Computed values

compound  space group  system  theory  remark  result  measured
SrCuScS3  Cmcm  F on S's site, site 8f at 0 0.37 0.56, in the growth that favours it most  r²SCAN with HSE06 band edges  -  defect formation energy at mid-gap 1.37 eV  -
C13H15ClO7  P1  -  r²SCAN+rVV10  -  number of electrons in occupied 2p states per C atom 2.5; C 2p-band center vs. VBM (occupied states) -6.16 eV; number of electrons in occupied 1s states per H atom 0.6; H 1s-band center vs. VBM (occupied states) -6.80 eV; number of electrons in occupied 2p states per O atom 4.5; O 2p-band center vs. VBM (occupied states) -5.37 eV  -
spinel Co2MnS4  -  -  DFT (r2SCAN)  -  me* (DOS) 4.0 mₑ; effective density of states at the conduction band edge at 300 K 2e+20 cm⁻³; CB1–CB2 separation within the CBM spin channel 0.01 eV; effective mass (holes) 4.2 mₑ; density-of-states mass md* for holes 24 mₑ; valence band effective density of states Nv at 300 K 3e+21 cm⁻³  -
perovskite FeTiO3  Pnma  -  M06-2X  not the ground state  largest local spin magnetic moment μ_spin 3.717 μB  FeTiO3 (ilmenite, R-3): ordered moment = 4 μB (for Fe)